{"formula": "CaGa6", "sg": "Pm-3m", "xc": "MACE-MPA-0 (machine-learned potential)", "unit cell volume (7 atoms) [Å³]": 214.6}
{"formula": "Er4Au3Li", "sg": "P4/mmm", "xc": "GGA-PBEsol", "remark": "not the ground state", "unit cell volume [Å³]": 185.4, "number of formula units Z": 1}
{"formula": "GdAgO2", "sg": "R-3m", "xc": "SevenNet-0 (machine-learned potential)", "unit cell volume (hexagonal axes) [Å³]": 212.2, "number of atoms in the cell": 12}
{"formula": "K6BaI8", "sg": "Fm-3m", "xc": "r2SCAN+rVV10", "unit cell volume (Z = 4) [Å³]": 2759, "volume per atom [Å³]": 45.98}
{"formula": "Hf2Ti2Hg2AlGa", "sg": "Pmm2", "xc": "HSE", "unit cell volume [Å³]": 292.3, "number of formula units Z": 2, "volume per atom [Å³]": 18.27}
{"formula": "NaReO3", "sg": "Pm-3m", "xc": "r²SCAN", "unit cell volume [Å³]": 56.65, "number of formula units Z": 1}
{"formula": "SrCa3SiGe", "sg": "Pm", "xc": "r²SCAN", "unit cell volume [Å³]": 350.0, "number of formula units Z": 2}
{"formula": "Tl2InPuCl6", "sg": "P2_1/c", "xc": "r2SCAN+U", "unit cell volume [Å³]": 653.6, "number of formula units Z": 2, "volume per atom [Å³]": 32.68}
{"formula": "Li2CdGeSe2Te2", "sg": "Fmm2", "xc": "r²SCAN", "unit cell volume (32 atoms) [Å³]": 886.7, "volume per atom [Å³]": 27.71}
{"formula": "Y3InTe6", "sg": "Cmc21", "xc": "r²SCAN", "unit cell volume [Å³]": 1344, "number of formula units Z": 4}
{"formula": "Ag2GaBSe4", "sg": "I-42m", "xc": "SevenNet-0 (machine-learned potential)", "unit cell volume [Å³]": 363.1, "number of formula units Z": 2, "volume per atom [Å³]": 22.69}
{"formula": "CsP2", "sg": "Cmcm", "xc": "r2SCAN+rVV10", "unit cell volume [Å³]": 418.7, "number of atoms in the cell": 12}
{"formula": "LiNiP", "sg": "P4/nmm", "xc": "r²SCAN", "unit cell volume (6 atoms) [Å³]": 79.50}
{"formula": "CoAu2AgIn", "sg": "P3m1", "xc": "GGA-PBEsol", "unit cell volume [Å³]": 89.54, "number of atoms in the cell": 5, "volume per atom [Å³]": 17.91}
{"formula": "S2Cl2", "sg": "Fdd2", "xc": "r2SCAN+D4", "unit cell volume (Z = 8) [Å³]": 953.0}
{"formula": "α-PbO2-type GeO2", "xc": "rigid-ion Morse (force field)", "unit cell volume (Z = 4) [Å³]": 112.2, "volume per atom [Å³]": 9.350}
{"formula": "Ni3AuInBi", "sg": "P-6m2", "xc": "DFT-LDA", "unit cell volume (Z = 1) [Å³]": 94.75}
{"formula": "Fe3Rh3Sn2", "sg": "Pmmm", "xc": "r²SCAN", "unit cell volume (Z = 1) [Å³]": 118.6}
{"formula": "Fe5O8", "sg": "C2/m", "xc": "r2SCAN+U", "unit cell volume (Z = 2) [Å³]": 283.1}
{"formula": "FeNi3Be2", "sg": "P4/mmm", "xc": "r²SCAN", "unit cell volume (6 atoms) [Å³]": 57.06, "volume per atom [Å³]": 9.510}
{"formula": "NaPd3GeP", "sg": "Imm2", "xc": "r²SCAN", "unit cell volume (24 atoms) [Å³]": 406.6, "volume per atom [Å³]": 16.94}
{"formula": "SrNbNO2", "sg": "P4mm", "xc": "r²SCAN", "unit cell volume [Å³]": 69.87, "number of atoms in the cell": 5}
{"formula": "Nd3FeSn", "sg": "Pm-3m", "xc": "PET-OMat-S (machine-learned potential)", "unit cell volume [Å³]": 141.4, "number of atoms in the cell": 5, "volume per atom [Å³]": 28.28}
{"formula": "MgCdSi2P4", "sg": "I-4", "xc": "PET-OMAD-S (machine-learned potential)", "unit cell volume [Å³]": 333.0, "number of formula units Z": 2}